Simulation summary

formula  symmetry  theory  total spin moment M_spin with spin–orbit coupling (SOC) [μB per formula unit]
rhombohedral Pu7PBr12  R-3  r2SCAN+U  40.03